Computed values

[DFT-r2SCAN] ScVO3 (space group R-3, #148): cell volume (hexagonal axes, 30 atoms) = 326.1 Å³
[DFT-r2SCAN] U2ON2 (space group P3m1): cell volume = 70.90 Å³, number of atoms in the cell = 5
[DFT-r2SCAN] ScInO3 (space group R3c, #161): cell volume (hexagonal axes) = 366.8 Å³, number of formula units Z = 6
[r2SCAN+rVV10] PtTeCl (space group P2_1/c, #14): cell volume (Z = 4) = 299.8 Å³
[N12] Ti6InPb (space group Pm-3): cell volume = 141.8 Å³, number of formula units Z = 1
[DFT-PBEsol] In2AlAs2Sb (space group P3m1): cell volume = 171.5 Å³, number of atoms in the cell = 6
[DFT-PBE] AgAlTe2 (space group I-42d, #122): cell volume = 502.9 Å³, number of formula units Z = 4
[DFT-r2SCAN] Hf3Ti (space group P-6m2, #187): cell volume = 251.5 Å³, number of formula units Z = 3, volume per atom = 20.96 Å³